Calculated properties

SiMe(tBu)2(OMe), 375 °C by B3LYP-D3(BJ) energies with OrbMol vibrations in transition-state theory and a hole-coating simulation => base-10 logarithm of the coverage fraction on the slower surface -4.52